Formula  Symmetry  System  Functional  Remark  Result
Pt₃Rh₃Mg₄In₂  P4/mmm  1 + 1 superlattice  HSE12  -  volume 15.6 Å³ per atom
RbCrCl3  C2/c  (100) surface, 12.0 Å film  PBEsol  not the ground state  surface ionization energy 3.44 eV
NaZn2InTe4  I-42m  -  r²SCAN+rVV10  -  energy above hull 59 meV/atom; cohesive energy 2.72 eV/atom; density 4.99 g/cm³; formation energy with spin-orbit coupling -0.567 eV/atom
Ba2RhPtGa  P4/nmm  -  r2SCAN  -  interband ε2 (3 eV) 8.7; interband ε2 (5 eV) 4.6